First-principles data

Mn₃Ag₂Br₈ [R-3m]; r2SCAN+U+rVV10; volume of the unit cell (hexagonal axes): 1046 Å³; number of formula units Z: 3
K2NiF4-type MgRb₂F₄ [I4/mmm]; DFT (r2SCAN); unit cell volume: 225.2 Å³; number of formula units Z: 2
Fe₂Rb₄O₅ [C2/c]; PBE+U; conventional cell volume: 922.7 Å³; number of atoms in the cell: 44
Mo₃Nb₃Ta₂ [Immm]; DFT (r2SCAN); volume of the conventional unit cell (16 atoms): 272.2 Å³; volume per atom: 17.01 Å³
CaMg₂PBi [P3m1]; LAK; conventional cell volume (5 atoms): 130.3 Å³; volume per atom: 26.06 Å³
Co₃LiO₄ [Cmmm]; r2SCAN+U; unit-cell volume: 147.4 Å³; number of atoms in the cell: 16
FeMoB₂O₆ [R-3]; r2SCAN+U; conventional cell volume (hexagonal axes, 30 atoms): 286.5 Å³
V₃Ta₂HfC₆ [P4/mmm]; DFT (r2SCAN); cell volume V: 124.5 Å³; number of formula units Z: 1